Simulation summary

[DFT-r2SCAN] ScCm2TaO7 in Imma: net moment = 0.00 μB per formula unit
[DFT-r2SCAN] Cm2H4Se in R-3m: net moment = 0.00 μB per formula unit